NiRu [R-3m] by PBE -> cell volume (hexagonal axes, Z = 3) 75.03 Å³, volume per atom 12.50 Å³